DFT results

crystal	space group	system	functional	remark	result	lab value
C6H8AgIN2	P-1	hole carriers	r2SCAN + SOC	-	300 K Seebeck coefficient when doped to 1e+18 carriers per cubic centimeter 628 μV K⁻¹; 300 K Seebeck coefficient when doped to 1e+19 carriers per cubic centimeter 429 μV K⁻¹; 300 K Seebeck coefficient when doped to 1e+20 carriers per cubic centimeter 228 μV K⁻¹; 300 K Seebeck coefficient when doped to 1e+21 carriers per cubic centimeter 14 μV K⁻¹	-
CaTe2O5	Pbcn	-	r2SCAN	-	energy above the convex hull 28 meV/atom; cohesive energy (E_coh) 4.33 eV/atom; theoretical density 4.46 g/cm3; SOC-corrected formation energy -1.716 eV/atom	-
Cu2MgSiTe4	I-42m	-	r2SCAN+rVV10	-	⟨q_Bader⟩(Cu) 0.21 e; ⟨q_Bader⟩(Mg) 1.59 e; ⟨q_Bader⟩(Si) 0.82 e; ⟨q_Bader⟩(Te) -0.70 e	-
C4H10CuIN2	C2/m	hole carriers	r2SCAN + SOC	-	300 K Seebeck coefficient when doped to 1e+18 carriers per cubic centimeter 679 μV K⁻¹; 300 K Seebeck coefficient when doped to 1e+19 carriers per cubic centimeter 481 μV K⁻¹; 300 K Seebeck coefficient when doped to 1e+20 carriers per cubic centimeter 283 μV K⁻¹; 300 K Seebeck coefficient when doped to 1e+21 carriers per cubic centimeter 88 μV K⁻¹	-
Mg3Cd3SeTe5	P3m1	-	PET-MAD-S 1.6 (machine-learned potential)	-	elastic constant C44 8.80 GPa; Poisson's ratio (Hill) 0.370; polycrystalline P-wave velocity 3.331 km/s; transverse sound velocity v_t of the polycrystalline aggregate 1.512 km/s; θ_D from elastic constants 157.8 K	-
Cs3PaF8	I4/mmm	-	r2SCAN shifted to the HSE06 gap	-	zero-frequency electronic refractive index 1.51; optical permittivity ε_opt 2.27; refractive index at a wavelength of 589 nm 1.52; long-wavelength birefringence 0.001; Δn at 589 nm 0.001; Abbe number (ν_d) 65	-
K5PaO5	C2/m	-	r2SCAN	-	theoretical bandgap 2.59 eV	-
Mn7Pd9	I4/mmm	-	r2SCAN	-	Mn RMS displacement per axis at 298 K 0.078 Å; Pd RMS displacement per axis at 298 K 0.074 Å	-
Nb5WMo6	Immm	-	r2SCAN	-	n(Nb 4d) per atom summed over filled states 4.2; DOS-weighted average of E − E_F over occupied Nb 4d states -2.20 eV; n(W 5d) per atom summed over filled states 4.8; DOS-weighted average of E − E_F over occupied W 5d states -2.54 eV; n(Mo 4d) per atom summed over filled states 5.2; DOS-weighted average of E − E_F over occupied Mo 4d states -2.16 eV	-
La9Ru4In5	I4/mmm	-	r2SCAN	-	K_0 54 GPa	-
melt-quenched amorphous Al10.6Hf10.2Y8Zr7.7O63.6	-	-	r2SCAN+rVV10	a learned potential made the glass; this method failed its lab check; its conductivities tend to be low	κ_AF at 100 K 0.423 W m⁻¹ K⁻¹; κ_AF at 150 K 0.603 W m⁻¹ K⁻¹; κ_AF at 200 K 0.738 W m⁻¹ K⁻¹; κ_AF at 250 K 0.836 W m⁻¹ K⁻¹; κ_AF at 400 K 0.996 W m⁻¹ K⁻¹; κ_AF at 500 K 1.05 W m⁻¹ K⁻¹	-
FeNi2S4	C2/m	-	SevenNet-l3i5 (machine-learned potential)	doubtful: the cell is unstable against strain in DFT	K_0 97 GPa	-
Li3GaGeO5	Pna21	-	r2SCAN	-	shear modulus μ 47.2 GPa; Young modulus 119 GPa; lateral contraction ratio ν 0.26; theoretical density 3.81 g/cm3; bulk modulus (K) 84.0 GPa; elastic anisotropy index Aᵁ 0.04	-
Sb3O4F7	P21/m	-	r2SCAN+rVV10	-	K_0 32 GPa	-
Ba2OsO6	Fm-3m	-	r2SCAN	-	volume per atom 15.4 Å^3/atom	-
rock salt AgCl	-	-	r2SCAN+rVV10	-	K_0 56 GPa	bulk modulus = 43.4 GPa (295 K, derived from single-crystal elastic constants)
AgF3	Pnma	-	r2SCAN	-	energy offset ΔE to the next same-spin valence band 0.00 eV	-
SrAuZnSi2	I-4m2	-	r2SCAN	-	shear modulus μ 51.0 GPa; Young modulus 128 GPa; lateral contraction ratio ν 0.25; theoretical density 7.00 g/cm3; bulk modulus (K) 85.2 GPa; elastic anisotropy index Aᵁ 0.18	-
YTi2Pt2In3	Amm2	-	r2SCAN	-	electronic density of states at the Fermi level N(E_F) 0.39 per eV per atom	-
CsLiFe2I8	P-3	-	r2SCAN+U+rVV10	-	Fe-projected spin moment magnitude from a calculation with spin-orbit coupling 3.80 μB	-
AgSb2TeSe3	R-3m	-	HSE06	-	theoretical bandgap 0.00 eV	-
ZnAu2F8	P21/c	-	r2SCAN shifted to the HSE06 gap	-	threshold energy for direct absorption of 1 per micrometer 4.14 eV; theoretical absorption edge offset above E_g 0.22 eV; threshold energy for direct absorption of 10 per micrometer 5.46 eV; direct optical absorption coefficient α at λ = 589 nm 0.00 per μm; photovoltaic efficiency limit of a 0.5 μm film from direct optical transitions 0.0 %	-
Ge2TeSe	R3m	As replacing Ge (As_Ge), Wyckoff site 3a, (x, y, z) = (0, 0, 0.17), atomic chemical potentials minimizing the defect formation energy	r2SCAN+rVV10 with HSE06 band edges	-	formation energy (charge +1, Fermi level at VBM) 0.67 eV; formation energy (charge 0, Fermi level at VBM) 0.36 eV; formation energy (charge -1, Fermi level at VBM) 0.37 eV	-
TlZnAsO4	P21	-	r2SCAN	-	bulk/shear modulus ratio 2.44; longitudinal sound velocity v_L 3.29 km/s; transverse sound velocity 1.69 km/s; average speed of sound 1.90 km/s; T_D 224 K; κ_ph,min 0.58 W m⁻¹ K⁻¹	-